Calculated properties

Task: estimate the LDA result for ZrPdGe (P-6m2).
Answer: density of states within about 0.2 eV of the Fermi level 0.464 states/eV per atom and mean Fermi velocity 4.496 10⁵ m/s

Task: estimate the optB88-vdW result for Ba2Ag (I4/mcm) (constrained to the Ca2Ag lattice).
Answer: density of states within about 0.2 eV of the Fermi level 1.023 states/eV per atom

Task: estimate the HISS result for Pt2CoAl3 (P4/mmm) (+1.5% uniaxial strain along [110], other dimensions held).
Answer: density of states within about 0.2 eV of the Fermi level 0.203 states/eV per atom

Task: estimate the LDA result for Pd2Au (I4/mmm).
Answer: density of states within about 0.2 eV of the Fermi level 1.304 states/eV per atom and mean Fermi velocity 3.087 10⁵ m/s

Task: estimate the HSE03 result for TiAl2 (P2/m).
Answer: density of states within about 0.2 eV of the Fermi level 0.396 states/eV per atom

Task: estimate the rSCAN result for Ni2AuAg (Fm-3m).
Answer: density of states within about 0.2 eV of the Fermi level 1.062 states/eV per atom, mean Fermi velocity 2.409 10⁵ m/s, spin polarisation near the Fermi level -70.62 % and largest spin moment on one atom 0.354 μB

Q: What does GGA-PBEsol give for Y2Cr2C3 (C2/m) (-1% isotropic strain within the (001) plane)?
A: The density of states within about 0.2 eV of the Fermi level is 0.631 states/eV per atom, the energy relative to the unstrained cell is 2.271 meV/atom and the mean in-plane stress, positive in tension is -2.897 GPa.

Task: estimate the r²SCAN result for Zr2WV3 (R-3m).
Answer: density of states within about 0.2 eV of the Fermi level 1.482 states/eV per atom, Drude plasma energy (mean over directions) 3.500 eV, Drude plasma energy (in the basal plane) 3.419 eV, Drude plasma energy (along c) 3.655 eV, resistivity times mean free path, ρλ (mean over directions) 9.947 10⁻¹⁶ Ω m² and resistivity times mean free path, ρλ (in the basal plane) 10.50 10⁻¹⁶ Ω m²

Task: estimate the r²SCAN result for SrRu2S4O2 (C2) (-2% isotropic strain within the (001) plane).
Answer: density of states within about 0.2 eV of the Fermi level 0.538 states/eV per atom, energy relative to the unstrained cell 8.094 meV/atom and mean in-plane stress, positive in tension -3.335 GPa

Q: What does PBEsol+SOC give for MnAu5 (P-62m) (at 3 GPa)?
A: The density of states within about 0.2 eV of the Fermi level is 0.423 states/eV per atom, the largest spin moment on one atom is 3.974 μB and the largest orbital moment on one atom, in size is 0.064 μB.

Q: What does LDA give for a VNiGe(0 0 1) slab (P21/m) (20.1-Å-thick slab)?
A: The density of states within about 0.2 eV of the Fermi level is 0.714 states/eV per atom.

Task: estimate the HSE06 result for Hf2TiAl (Fm-3m).
Answer: density of states within about 0.2 eV of the Fermi level 0.591 states/eV per atom, spin polarisation near the Fermi level -52.77 % and largest spin moment on one atom 1.825 μB

Task: estimate the LAK result for NiTe2 (Pnnm).
Answer: density of states within about 0.2 eV of the Fermi level 0.569 states/eV per atom

Q: What does r²SCAN give for PtCu3 (Pmm2) (under uniaxial strain of -1% in the [010] direction)?
A: The density of states within about 0.2 eV of the Fermi level is 0.315 states/eV per atom, the mean Fermi velocity is 6.634 10⁵ m/s, the energy relative to the unstrained cell is 1.044 meV/atom and the uniaxial stress, positive in tension is -2.399 GPa.

Q: What does LDA give for Al2Ir (I41/amd)?
A: The density of states within about 0.2 eV of the Fermi level is 0.406 states/eV per atom.

Q: What does LDA give for TiNbGaC (P63mc)?
A: The density of states within about 0.2 eV of the Fermi level is 0.291 states/eV per atom.